r²SCAN+rVV10 predicts that the Fm-3m MgO (100)/P4/nmm AgLaOS (001) interface, fit 3 has a shortest distance across of 2.32 Å. r²SCAN+rVV10 predicts that the Cmcm ScGe (001)/P3121 Te (10-10) interface, fit 2 has a shortest distance across of 2.54 Å and an interface dipole of -1.12 eV. r²SCAN+rVV10 gives Fm-3m Al(100) on P-1 HfZrO4(110) [baddeleyite (110)], fit 4 a shortest distance across of 1.82 Å and an interface dipole of 1.59 eV. r²SCAN+rVV10 predicts that the I4/mmm In (001)/Pnma Cd2GeAs4 (001) interface has a shortest distance across of 2.75 Å and an interface dipole of -0.684 eV. r²SCAN+rVV10 predicts that the Fm-3m TbAs (100)/C2/c V2Se9 (110) interface has a shortest distance across of 2.70 Å and an interface dipole of -1.23 eV. r²SCAN+rVV10 predicts that the Pm-3m ScPt (110)/R-3c GaBO3 (10-11) interface has a shortest distance across of 2.05 Å and an interface dipole of 0.24 eV. r²SCAN+rVV10 gives P6/mmm YB2(11-20) on I-42m Cu2CdGeSe4(001) a shortest distance across of 2.02 Å and an interface dipole of -1.53 eV. r²SCAN+rVV10 predicts that Pnnm NiSb2(110) on F-43m ZnSe(110) has a shortest distance across of 2.39 Å and an interface dipole of 0.06 eV. r²SCAN+rVV10 gives the P6222 NbGe2 (0001)/I-42d CuPN2 (100) interface a shortest distance across of 1.90 Å and an interface dipole of -0.805 eV. r²SCAN+rVV10 predicts that the F-43m InAs (110)/Pn-3m Cu2O (110) interface has a shortest distance across of 2.28 Å. r²SCAN+rVV10 gives Fm-3m NbC(100) on C2/m Ni3Sn4(100) a shortest distance across of 1.82 Å. r²SCAN+rVV10 gives the Fm-3m Pt (111)/R-3m LiCoO2 (0001) interface a shortest distance across of 2.73 Å and an interface dipole of 3.53 eV. r²SCAN+rVV10 predicts that the Im-3m Li (100)/P42/mnm TiO2 (100) interface has a shortest distance across of 1.81 Å and an interface dipole of -2.37 eV. r²SCAN+rVV10 predicts that the Cmc21 SrBi2Ta2O9 (100)/P-43m Cu3NbS4 (100) interface has a shortest distance across of 2.02 Å. r²SCAN+rVV10 predicts that Fm-3m Rh(111) on Aea2 Si2CN4(100) has a shortest distance across of 2.12 Å and an interface dipole of -0.19 eV. r²SCAN+rVV10 predicts that the Fm-3m Ir (110)/Pnma NdRhO3 (100) interface has a shortest distance across of 1.92 Å and an interface dipole of 0.63 eV.